Computed values

DFT (r2SCAN) run on tetragonal Sr2NiCu3Sn4 (space group P-4m2, #115) finished: atomic volume = 21.8 A^3/atom